Computed values

When RuCoAl (Cmcm) ((001) in-plane biaxial strain of -0.8%) is calculated with PBEsol+DMFT, the electronic heat capacity coefficient γ is 40.50 mJ/(mol K²).
We ran PET-MAD, harmonic, on a structure that the potential relaxed and DFT didn't on Ba2PtSiO6 (Ima2) and found that its ratio of the lowest phonon gap's upper edge to its lower (1 if there is no gap) by a learned potential is 1.07, its zero-point energy by a learned potential is 67.9 meV per atom and its vibrational entropy at 298 K by a learned potential is 217 J/(mol K).